Simulation summary

Task: estimate the MS2 result for Ag₃PO₄ (No. 218).
Answer: unit cell volume 216.8 Å³ and number of formula units Z 2

Task: estimate the DFT (LDA) result for CuSnO₂ (No. 99).
Answer: unit cell volume 58.32 Å³ and number of formula units Z 1